Simulation summary

Compound & Space group & Functional & Result \\
\hline
Sn2Mn2S3Te & Pm & r2SCAN & unit-cell volume 212.5 Å³; number of formula units Z 1 \\
Ag$_2$ZrCl$_6$ (silver zirconium chloride) & R$\bar{3}$ & AM05 & unit-cell volume (hexagonal axes) 706.1 Å³; number of atoms in the cell 27; volume per atom 26.15 Å³ \\
β-MnO2 & P42/mnm & HSE06 & unit-cell volume 54.48 Å³; number of atoms in the cell 6 \\
intermetallic HfIr$_5$Al$_4$ & P4/mmm & r2SCAN & unit-cell volume (Z = 1) 141.6 Å³ \\
intermetallic NbPt$_2$Al$_3$ & P4/mmm & HSE06 & unit-cell volume (Z = 1) 90.29 Å³ \\
Mg3Zn5Te8 & Pm & MACE-MPA-0+D3(BJ) (machine-learned potential) & unit-cell volume 482.6 Å³; number of atoms in the cell 16 \\
full-Heusler Co$_2$MnAl & - & r2SCAN & unit-cell volume 181.4 Å³; number of formula units Z 4 \\
WTa & Fd-3m & r²SCAN+SOC & unit-cell volume (Z = 8) 268.2 Å³ \\
dolomite (CaMg(CO$_3$)$_2$) & - & r²SCAN+rVV10 & unit-cell volume (hexagonal axes) 315.3 Å³; number of atoms in the cell 30 \\
InGa$_2$ScN$_4$ (indium gallium scandium nitride) & P$\bar{4}$2m & LDA & unit-cell volume 102.4 Å³; number of formula units Z 1 \\
Rb$_2$AcYS$_4$ (rubidium actinium yttrium sulfide) & P2/m & r²SCAN+SOC & unit-cell volume (Z = 1) 242.1 Å³; volume per atom 30.26 Å³ \\
wurtzite HgTe & P6$_3$mc & PBEsol & unit-cell volume (Z = 2) 138.5 Å³ \\
BiCdO$_2$F & P2$_1$/m & r²SCAN+rVV10 & unit-cell volume 158.5 Å³; number of atoms in the cell 10 \\
Ti4Fe & I4/m & HSE06 & unit-cell volume (10 atoms) 152.9 Å³; volume per atom 15.29 Å³ \\
intermetallic Rh$_2$TiIn & Fm$\bar{3}$m & r2SCAN & unit-cell volume (16 atoms) 248.3 Å³ \\
intermetallic YHfIr$_2$ & Immm & r²SCAN+SOC & unit-cell volume (8 atoms) 148.4 Å³; volume per atom 18.55 Å³ \\
Ba$_2$TaO$_4$ (barium tantalum oxide) & I4/mmm & PBEsol & unit-cell volume 219.2 Å³; number of atoms in the cell 14; volume per atom 15.66 Å³ \\
tetragonal BaO$_2$ & - & PET-MAD-S 1.6 (machine-learned potential) & unit-cell volume 98.94 Å³; number of atoms in the cell 6 \\
CsAcTeSe & R3m & SevenNet-l3i5+D3(BJ) (machine-learned potential) & unit-cell volume (hexagonal axes) 489.9 Å³; number of atoms in the cell 12 \\
Ta$_2$SeS$_3$ & P3m1 & LDA & unit-cell volume 109.6 Å³; number of formula units Z 1; volume per atom 18.27 Å³ \\
In$_2$GaS$_4$ (indium gallium sulfide) & P2$_1$/m & BEEF-vdW & unit-cell volume 321.6 Å³; number of formula units Z 2 \\
Fe$_2$NbSi (iron niobium silicide) & Fm$\bar{3}$m & r2SCAN & unit-cell volume (Z = 4) 200.6 Å³ \\
trigonal NiCu$_3$ScLa & P3m1 & PET-OMat-S (machine-learned potential) & unit-cell volume (Z = 1) 107.4 Å³; volume per atom 17.89 Å³ \\
zinc-blende ZnTe & - & Stillinger-Weber (force field) & unit-cell volume (Z = 4) 227.1 Å³ \\